Computed values

We ran hybrid DFT (HSE06) on Ag$_7$PbF$_{12}$ (No. 8) and found that its largest sphere-integrated Ag moment magnitude is 0.55 μ_B and its largest sphere-integrated F moment magnitude is 0.12 μ_B.
We ran DFT (r2SCAN) on Sr$_2$Rh$_4$Sb$_3$ (No. 64) and found that its ε$_2$^inter(0.5 eV) is 72, its ε$_2$^inter(0.75 eV) is 46, its ε$_2$^inter(1 eV) is 35, its ε$_2$^inter(1.25 eV) is 23, its ε$_2$^inter(1.5 eV) is 18 and its ε$_2$^inter(2 eV) is 15.